Formula  Symmetry  Case  Method  Result
UP2S7  No. 70  at T = 600 K  r2SCAN+rVV10  phonon frequency below which 50% of the heat is carried for a grain size of 100 nm 29 cm⁻¹; phonon frequency below which 90% of the heat is carried for a grain size of 100 nm 72 cm⁻¹
Bi2Sb2C3H6Te5Cl2  No. 1  -  hybrid DFT (HSE06)  calculated Eg^dir 0.91 eV
YScGe2O7  C2  -  DFT (r2SCAN)  highest electromechanical coupling k² in the thickness-shear mode 33.2 %; largest effective e31 of a substrate-clamped film 1.64 C/m2; maximum piezoelectric energy-harvesting figure of merit (FOM) 20.9 GPa
MgP2  No. 96  v_P, Wyckoff site 8b, x = 0.02, y = 0.02, z = 0.63  hybrid DFT (HSE06)  transition level ε(1+/0) measured from the VBM 1.22 eV; transition level ε(1+/0) measured down from the CBM 0.94 eV; transition level ε(0/1-) measured from the VBM 1.23 eV; transition level ε(0/1-) measured down from the CBM 0.93 eV